Computed values

Task: estimate the rev-vdW-DF2 result for anti-PbCl2-type dicesium selenide.
Answer: net moment per formula unit 0.00 μB

Task: estimate the r2SCAN result for GaMo4Se4S4 (F-43m, no. 216) (remark: the magnetic order is undecided).
Answer: net moment per formula unit 1.00 μB

Q: What does PBE give for LaRhZn2 (Cmcm, no. 63)?
A: The magnetic moment is 0.00 μB/formula unit.

Task: estimate the HSE06 result for RbMgCrBr6 (P312) (remark: another spin order may be lower).
Answer: net moment 3.00 μB per formula unit